Compound; Space group; System; Method; Remark; Result
ZnS; -; Br migration by the interstitial mechanism, zinc-blende, charge +1; RPA+ on r2SCAN's orbitals; this method missed its lab check; migration barrier (in all three dimensions) 0.85 eV
SnSbAs2; R3m, rhombohedral; Cd replacing Sb (CdSb), substitution level 1/7; GAM; doubtful: it includes the strain energy of another functional's geometry; substitution energy 0.88 eV